Within DFT-PBEsol, neptunium (Im-3m) is found to have a cell volume (2 atoms) of 33.77 Å³.